Calculated properties

At the HSE06 hybrid DFT level, a missing Ba atom in Ba2TiOF6 [Cc, No. 9] (site 4a at 0 0.12 0) shows a (+/2+) thermodynamic transition level above the valence band edge of 0.96 eV, a (+/2+) thermodynamic transition level below the conduction band edge of 4.91 eV, a (0/+) thermodynamic transition level above the valence band edge of 1.42 eV, a (0/+) thermodynamic transition level below the conduction band edge of 4.44 eV, a (2-/0) thermodynamic transition level above the valence band edge of 1.98 eV and a (2-/0) thermodynamic transition level below the conduction band edge of 3.89 eV.
At the r2SCAN+D3(BJ)+SOC level, neutral antisite Mg on the Cu sublattice in Ba4Mg2RhCu [P-6m2, No. 187] (32-atom cell, from the pure elements) (remark: doubtful: it includes the strain energy of another functional's geometry) shows a formation energy of 0.35 eV.